DFT results

Crystal; Space group; Theory; Single-crystal elastic constant C44 [GPa]; ν_VRH; Longitudinal wave speed cL in a polycrystal [km/s]; Aggregate shear-wave velocity VS [km/s]; Debye characteristic temperature from elastic data [K]
CdZn5S4Se2; P3m1; MACE-MPA-0+D3(BJ) (machine-learned potential); 19.83; 0.339; 4.644; 2.292; 276.1